DFT results

Calculations on the strontium zinc iridium oxide Sr₃ZnIrO₆ (space group No. 15) with r²SCAN (remark: has imaginary modes) yield a most negative phonon frequency of -61 cm⁻¹.
With PBEsol+DMFT, we obtain for Sn₂TiTe₃Se₃ (space group No. 1) a highest long-lived on-site d-electron moment in the paramagnetic (PM) phase of 0.097 μ_B, a largest instantaneous d-shell moment m_inst of 1.512 μ_B and an effective mass enhancement of 1.036.